Simulation summary

At the DFT-r2SCAN level, Ga<sub>4</sub>InSb<sub>5</sub> [Imm2] shows a ΔH<sub>f</sub> of -0.23 eV per atom.
According to SCAN+rVV10, BaIO<sub>6</sub>RbSr [R3] (keeping the CsBaSrO<sub>6</sub>I lattice) has a computed smallest direct gap of 2.664 eV.
According to DFT-r2SCAN, Fe4Rh3Ir [Pmmm] has a nearest-neighbour Fe–Rh distance of 2.58 Å and a nearest-neighbour Fe–Ir distance of 2.59 Å.
According to DFT-r2SCAN, an isolated Ru impurity in FeB-type titanium monosilicide (remark: it replaces Ti) has a solution energy at the solubility limit of 1.36 eV and a ΔV on adding the solute of -3.3 Å³ per solute atom.